Computed values

CuMgSe3Y in Cmcm
functional: r2SCAN shifted to the HSE06 gap
calculated absorption onset energy minus bandgap: 0.32 eV
direct absorption edge (α = 10 μm⁻¹): 3.05 eV
optical absorption coefficient for vertical transitions at a wavelength of 589 nm: 0.77 per μm
ideal solar cell efficiency η (thickness L = 0.5 μm, direct absorption): 17.6 %

S3SeW2 in P-6m2
functional: r2SCAN shifted to the HSE06 gap+SOC
calculated absorption onset energy minus bandgap: 0.67 eV
direct absorption edge (α = 10 μm⁻¹): 2.32 eV
optical absorption coefficient for vertical transitions at a wavelength of 589 nm: 5.5 per μm
ideal solar cell efficiency η (thickness L = 0.5 μm, direct absorption): 15.7 %

Fr2GeP2 in Ibam
functional: r2SCAN+rVV10 shifted to the HSE06 gap
calculated absorption onset energy minus bandgap: 0.51 eV
direct absorption edge (α = 10 μm⁻¹): 2.63 eV
optical absorption coefficient for vertical transitions at a wavelength of 589 nm: 0.00 per μm
ideal solar cell efficiency η (thickness L = 0.5 μm, direct absorption): 12.8 %

ScTiO3 in R-3
functional: r2SCAN+U shifted to the HSE06 gap
calculated absorption onset energy minus bandgap: 0.13 eV
direct absorption edge (α = 10 μm⁻¹): 2.53 eV
optical absorption coefficient for vertical transitions at a wavelength of 589 nm: 0.00 per μm
ideal solar cell efficiency η (thickness L = 0.5 μm, direct absorption): 12.8 %

α-Cl2Pd
functional: r2SCAN+rVV10 shifted to the HSE06 gap
calculated absorption onset energy minus bandgap: 0.51 eV
direct absorption edge (α = 10 μm⁻¹): 3.02 eV
optical absorption coefficient for vertical transitions at a wavelength of 589 nm: 0.00 per μm
ideal solar cell efficiency η (thickness L = 0.5 μm, direct absorption): 5.1 %

BrH2Y in P-3m1
functional: r2SCAN+rVV10 shifted to the HSE06 gap
calculated absorption onset energy minus bandgap: 0.32 eV
direct absorption edge (α = 10 μm⁻¹): 2.74 eV
optical absorption coefficient for vertical transitions at a wavelength of 589 nm: 0.00 per μm
ideal solar cell efficiency η (thickness L = 0.5 μm, direct absorption): 7.7 %

CGaN5Sr4 in P21/c
functional: r2SCAN shifted to the HSE06 gap
calculated absorption onset energy minus bandgap: 0.58 eV
direct absorption edge (α = 10 μm⁻¹): 3.57 eV
optical absorption coefficient for vertical transitions at a wavelength of 589 nm: 0.00 per μm
ideal solar cell efficiency η (thickness L = 0.5 μm, direct absorption): 5.2 %

CsAgHgS2 in Cmme
functional: r2SCAN+rVV10 shifted to the HSE06 gap
calculated absorption onset energy minus bandgap: 0.45 eV
direct absorption edge (α = 10 μm⁻¹): 3.27 eV
optical absorption coefficient for vertical transitions at a wavelength of 589 nm: 0.00 per μm
ideal solar cell efficiency η (thickness L = 0.5 μm, direct absorption): 6.5 %

Br6HgMnNa2 in R3
functional: r2SCAN+U+rVV10 shifted to the HSE06 gap
calculated absorption onset energy minus bandgap: 0.61 eV
direct absorption edge (α = 10 μm⁻¹): 3.16 eV
optical absorption coefficient for vertical transitions at a wavelength of 589 nm: 0.00 per μm
ideal solar cell efficiency η (thickness L = 0.5 μm, direct absorption): 5.2 %

Ca2NiO6Rh in P21/c
functional: r2SCAN+U shifted to the HSE06 gap
calculated absorption onset energy minus bandgap: 0.04 eV
direct absorption edge (α = 10 μm⁻¹): 1.27 eV
optical absorption coefficient for vertical transitions at a wavelength of 589 nm: 48 per μm
ideal solar cell efficiency η (thickness L = 0.5 μm, direct absorption): 31.6 %

WSb3(PO4)6 in R3
functional: r2SCAN+U shifted to the HSE06 gap
calculated absorption onset energy minus bandgap: 0.49 eV
direct absorption edge (α = 10 μm⁻¹): 1.71 eV
optical absorption coefficient for vertical transitions at a wavelength of 589 nm: 0.14 per μm
ideal solar cell efficiency η (thickness L = 0.5 μm, direct absorption): 10.6 %

Rb4AgI2Br in P2/m
functional: r2SCAN+rVV10 shifted to the HSE06 gap
calculated absorption onset energy minus bandgap: 0.00 eV
direct absorption edge (α = 10 μm⁻¹): 2.69 eV
optical absorption coefficient for vertical transitions at a wavelength of 589 nm: 0.00 per μm
ideal solar cell efficiency η (thickness L = 0.5 μm, direct absorption): 11.7 %

Na3O6Sr2Tc in C2/m
functional: r2SCAN shifted to the HSE06 gap
calculated absorption onset energy minus bandgap: 0.03 eV
direct absorption edge (α = 10 μm⁻¹): 1.93 eV
ideal solar cell efficiency η (thickness L = 0.5 μm, direct absorption): 8.0 %

CaIrCl6 in C2/m
functional: r2SCAN+rVV10 shifted to the HSE06 gap
calculated absorption onset energy minus bandgap: 0.05 eV
direct absorption edge (α = 10 μm⁻¹): 1.65 eV
optical absorption coefficient for vertical transitions at a wavelength of 589 nm: 2.6 per μm
ideal solar cell efficiency η (thickness L = 0.5 μm, direct absorption): 28.3 %

Ba2P2Zn in Cmc21
functional: r2SCAN+rVV10 shifted to the HSE06 gap
calculated absorption onset energy minus bandgap: 0.79 eV
direct absorption edge (α = 10 μm⁻¹): 1.85 eV
optical absorption coefficient for vertical transitions at a wavelength of 589 nm: 13 per μm
ideal solar cell efficiency η (thickness L = 0.5 μm, direct absorption): 11.4 %

FeO12V4 in P1
functional: r2SCAN+U shifted to the HSE06 gap
calculated absorption onset energy minus bandgap: 0.14 eV
optical absorption coefficient for vertical transitions at a wavelength of 589 nm: 0.00 per μm
ideal solar cell efficiency η (thickness L = 0.5 μm, direct absorption): 6.7 %

MgSb2Te4 in R-3m
functional: r2SCAN shifted to the HSE06 gap+SOC
calculated absorption onset energy minus bandgap: 0.15 eV
direct absorption edge (α = 10 μm⁻¹): 1.25 eV
optical absorption coefficient for vertical transitions at a wavelength of 589 nm: 61 per μm
ideal solar cell efficiency η (thickness L = 0.5 μm, direct absorption): 13.0 %

CaMn2O(PO4)2 in Pnma
functional: r2SCAN+U shifted to the HSE06 gap
calculated absorption onset energy minus bandgap: 0.49 eV
direct absorption edge (α = 10 μm⁻¹): 2.36 eV
optical absorption coefficient for vertical transitions at a wavelength of 589 nm: 0.00 per μm
ideal solar cell efficiency η (thickness L = 0.5 μm, direct absorption): 11.6 %

Ca3PbPo4 in Pmmm
functional: r2SCAN+rVV10 shifted to the HSE06 gap
calculated absorption onset energy minus bandgap: 0.00 eV
direct absorption edge (α = 10 μm⁻¹): 1.82 eV
ideal solar cell efficiency η (thickness L = 0.5 μm, direct absorption): 29.1 %

Pu2OBr8 in Immm
functional: r2SCAN+rVV10 shifted to the HSE06 gap
calculated absorption onset energy minus bandgap: 0.08 eV
direct absorption edge (α = 10 μm⁻¹): 1.66 eV
optical absorption coefficient for vertical transitions at a wavelength of 589 nm: 16 per μm
ideal solar cell efficiency η (thickness L = 0.5 μm, direct absorption): 30.7 %

BiCu2GaSe4 in I-42m
functional: r2SCAN shifted to the HSE06 gap+SOC
calculated absorption onset energy minus bandgap: 0.75 eV
direct absorption edge (α = 10 μm⁻¹): 1.62 eV
optical absorption coefficient for vertical transitions at a wavelength of 589 nm: 24 per μm
ideal solar cell efficiency η (thickness L = 0.5 μm, direct absorption): 8.8 %

F2O4V3 in P-1
functional: r2SCAN+U shifted to the HSE06 gap
calculated absorption onset energy minus bandgap: 0.08 eV
direct absorption edge (α = 10 μm⁻¹): 2.01 eV
optical absorption coefficient for vertical transitions at a wavelength of 589 nm: 17 per μm
ideal solar cell efficiency η (thickness L = 0.5 μm, direct absorption): 24.5 %

monoclinic InSe
functional: r2SCAN+rVV10 shifted to the HSE06 gap
calculated absorption onset energy minus bandgap: 0.31 eV
direct absorption edge (α = 10 μm⁻¹): 2.05 eV
optical absorption coefficient for vertical transitions at a wavelength of 589 nm: 11 per μm
ideal solar cell efficiency η (thickness L = 0.5 μm, direct absorption): 20.3 %

AgCdCs2F6 in I4/mmm
functional: r2SCAN shifted to the HSE06 gap
calculated absorption onset energy minus bandgap: 0.17 eV
direct absorption edge (α = 10 μm⁻¹): 2.74 eV
optical absorption coefficient for vertical transitions at a wavelength of 589 nm: 0.00 per μm
ideal solar cell efficiency η (thickness L = 0.5 μm, direct absorption): 10.1 %

Se2Sn in Ibam
functional: r2SCAN+rVV10 shifted to the HSE06 gap
calculated absorption onset energy minus bandgap: 0.50 eV
direct absorption edge (α = 10 μm⁻¹): 2.91 eV
optical absorption coefficient for vertical transitions at a wavelength of 589 nm: 0.00 per μm
ideal solar cell efficiency η (thickness L = 0.5 μm, direct absorption): 8.1 %

AsGeP in P21
functional: r2SCAN+rVV10 shifted to the HSE06 gap
calculated absorption onset energy minus bandgap: 0.47 eV
direct absorption edge (α = 10 μm⁻¹): 2.24 eV
optical absorption coefficient for vertical transitions at a wavelength of 589 nm: 8.0 per μm
ideal solar cell efficiency η (thickness L = 0.5 μm, direct absorption): 17.1 %

BiCa2FeO6 in C2/m
functional: r2SCAN+U shifted to the HSE06 gap
calculated absorption onset energy minus bandgap: 0.42 eV
direct absorption edge (α = 10 μm⁻¹): 3.15 eV
optical absorption coefficient for vertical transitions at a wavelength of 589 nm: 0.00 per μm
ideal solar cell efficiency η (thickness L = 0.5 μm, direct absorption): 9.5 %

BiGd3O14Ru4 in R-3m
functional: r2SCAN shifted to the HSE06 gap
calculated absorption onset energy minus bandgap: 0.15 eV
direct absorption edge (α = 10 μm⁻¹): 1.70 eV
optical absorption coefficient for vertical transitions at a wavelength of 589 nm: 31 per μm
ideal solar cell efficiency η (thickness L = 0.5 μm, direct absorption): 26.6 %

AgFrPaS3 in Cmcm
functional: r2SCAN+rVV10 shifted to the HSE06 gap
calculated absorption onset energy minus bandgap: 0.03 eV
direct absorption edge (α = 10 μm⁻¹): 4.62 eV
optical absorption coefficient for vertical transitions at a wavelength of 589 nm: 0.00 per μm
ideal solar cell efficiency η (thickness L = 0.5 μm, direct absorption): 8.3 %

GeMn2O6Zn in R3
functional: r2SCAN+U shifted to the HSE06 gap
calculated absorption onset energy minus bandgap: 0.11 eV
direct absorption edge (α = 10 μm⁻¹): 2.09 eV
optical absorption coefficient for vertical transitions at a wavelength of 589 nm: 12 per μm
ideal solar cell efficiency η (thickness L = 0.5 μm, direct absorption): 20.8 %

C10H6N2O4Se2 in P21/c
functional: r2SCAN+rVV10 shifted to the HSE06 gap
calculated absorption onset energy minus bandgap: 0.01 eV
direct absorption edge (α = 10 μm⁻¹): 1.90 eV
ideal solar cell efficiency η (thickness L = 0.5 μm, direct absorption): 23.4 %

AgFe2GaTe4 in I-42m
functional: r2SCAN+rVV10 shifted to the HSE06 gap
calculated absorption onset energy minus bandgap: 0.16 eV
direct absorption edge (α = 10 μm⁻¹): 2.44 eV
optical absorption coefficient for vertical transitions at a wavelength of 589 nm: 1.3 per μm
ideal solar cell efficiency η (thickness L = 0.5 μm, direct absorption): 18.5 %